Simulation summary

Ce3Ga (space group Pm-3m, no. 221) by r²SCAN -> mass per unit volume 7.84 g/cm³